Q: What does r²SCAN give for RbAlSi (rubidium aluminum silicide) [P4/nmm, No. 129]?
A: The magnitude of e²qQ/h at the Al site is 1.47 MHz, the highest nuclear quadrupole resonance frequency of aluminum is 0.441 MHz, the electric field gradient Vzz at Si is -1.15 ×10²¹ V/m² and the asymmetry parameter of the electric field gradient at Si is 0.00.

Task: estimate the r2SCAN+rVV10 result for a Mn atom occupying a Ti lattice site (MnTi) (14-fold site) in Ti6CoGa2 intermetallic [P-62m, No. 189] (doped with 16.7% manganese) (remark: doubtful: a missing or small moment may come from starting with too little spin, or none).
Answer: electronic density of states near the Fermi level (within about 0.4 eV) 0.894 states/eV per atom

Task: estimate the r²SCAN result for InTa6Cl18 (indium tantalum chloride) [R-3, No. 148].
Answer: DOS-weighted average of E − E_VBM over occupied Cl 3p states -4.67 eV

Q: What does r²SCAN give for PbCuAsO4 [P-1, No. 2]?
A: The valence-band separation Ev1 − Ev2 is 0.42 eV.